Calculations on RbKAgTiOF5 (Imm2) with DFT-HSE06 yield a unit-cell volume of 331.8 Å³ and a number of formula units Z of 2.
With DFT-r2SCAN, we obtain for trigonal NiPdAl3 (P3m1) a volume of the conventional unit cell (5 atoms) of 73.65 Å³.
With DFT-r2SCAN, we obtain for BaZnW2Te6 (C2/m) a unit cell volume (Z = 16) of 5083 Å³.
With DFT-HSE06, we obtain for InAs3O6 (P-1) a unit cell volume (Z = 2) of 367.8 Å³.